Task: estimate the r2SCAN+rVV10 result for Mn5PtAs2 [I4/mmm].
Answer: computed VBM–CBM gap 0.00 eV

Q: What does r²SCAN give for monoclinic Cu4Bi7S12 [C2/m, No. 12]?
A: The mean atoms-in-molecules (AIM) basin volume for Bi is 23.7 Å³, the mean atoms-in-molecules (AIM) basin volume for Cu is 14.5 Å³ and the mean atoms-in-molecules (AIM) basin volume for S is 26.0 Å³.

Q: What does r²SCAN give for FeNi2Pd6 [Fmmm]?
A: The nearest-neighbour bond length d(Fe–Pd) is 2.59 Å and the nearest-neighbour bond length d(Ni–Pd) is 2.59 Å.

Q: What does r²SCAN give for hexagonal ZrSe [P63/mmc, No. 194]?
A: The compression modulus is 117 GPa.

Task: estimate the r²SCAN result for monoclinic gallium borate (GaBO3) [P21, No. 4].
Answer: modulus of rigidity (G) 72 GPa and Young modulus 171 GPa

Task: estimate the the RPA on formation and cohesion (on r2SCAN's orbitals) result for inverse Heusler AlCoFe2 (remark: from ferromagnetic hcp Co).
Answer: compound formation energy from RPA total energies -0.214 eV per atom

Q: What does r2SCAN+rVV10 give for AuSn4(010) grown on SiB3(100) (remark: this method failed a lab check: work of separation)?
A: The work of interfacial separation is 2.58 J/m².

Q: What does rMGGAC give for hexagonal SnMn3Ge2 [P6/mmm, No. 191]?
A: The DOS near E_F (about ±0.2 eV) is 0.488 states/eV per atom, the spin polarisation in the vicinity of the Fermi level is -23.18 % and the maximum site-projected spin moment is 2.637 μB.

Task: estimate the r²SCAN result for monoclinic Ni4Ti2ZrAs4 [Pm, No. 6].
Answer: modulus of rigidity (G) 69.0 GPa, Young modulus 179 GPa, Poisson's ratio σ 0.30, ρ 7.21 g/cc, B 148 GPa and universal anisotropy index A^U 0.10

Q: What does r²SCAN give for a neutral Ga vacancy in Ag2MgGaF7 [Imma] (Ga-rich)?
A: The unrelaxed formation energy E_f is 13.30 eV.

Q: What does r²SCAN give for monoclinic V3AgO8 [P21/m, No. 11]?
A: The compression modulus is 61 GPa.

Q: What does r²SCAN give for hexagonal GaCdDy [P-62m, No. 189]?
A: The CIE 1976 lightness is 79, the a* (CIELAB colour) is 0.00, the yellowness (b*) is -3 and the C* is 3.

Task: estimate the r²SCAN result for Cu8SiSe6 [Pmn21].
Answer: conduction-band effective mass 0.19 m_e

Q: What does r²SCAN give for cubic Co7W [Fm-3m, No. 225]?
A: The compression modulus is 237 GPa.

Task: estimate the HSE06 result for monoclinic Mg2Cd4Se3STe2 [C2, No. 5].
Answer: ρ 4.782 g/cc, average nearest-neighbor distance 2.621 Å, a 6.207 Å, lattice constant b 18.43 Å, lattice constant c 6.207 Å and cell angle beta (conventional cell) 90.06 degrees

Task: estimate the r2SCAN+rVV10 result for C14H14O2S2 [C2/c].
Answer: average volume per atom 9.6 Å3/atom